| compound | symmetry | case | method | remark | result |
|---|---|---|---|---|---|
| Ag2As3 | C2/m, monoclinic | - | r²SCAN + SOC | The undoped crystal's own electrons and holes change the coefficient by 10 μV/K or more up to 10¹⁹ per cm³ at 600 K and up to 10²⁰ at 900 K, and the second set's often at heavier doping and lower temperature too. Those values, of which some even have their sign reversed, hang on the gap, and on giving electrons and holes the same relaxation time. r2SCAN usually makes a gap too narrow. HSE06 gives these bands a gap of 0.75 eV | undoped Seebeck coefficient (best conducting, 300 K) -254 μV/K; undoped Seebeck coefficient (best conducting, 600 K) -165 μV/K; undoped Seebeck coefficient (best conducting, 900 K) -144 μV/K; undoped Seebeck coefficient (second, 300 K) -579 μV/K; undoped Seebeck coefficient (second, 600 K) -305 μV/K; undoped Seebeck coefficient (second, 900 K) -203 μV/K |
| SrHfSi3O9 | P-6c2 | Al on Hf's site | r²SCAN with HSE06 band edges | further charges may be stable | zero phonon line (electron capture at charge 0) 4.69 eV; relaxation energy (electron capture at charge 0) 1.47 eV; mean phonon energy (electron capture at charge 0) 80 meV; lower bound on the Huang Rhys factor (electron capture at charge 0) 18.4; classical barrier to nonradiative capture (electron capture at charge 0) 1.77 eV; emission peak if radiative (electron capture at charge 0) 3.23 eV |